According to RPBE, the (0001) intermetallic WRu3 surface in P-6m2 has a DFT-RPBE adsorption energy E_ad of molecularly adsorbed N2 of -0.32 eV.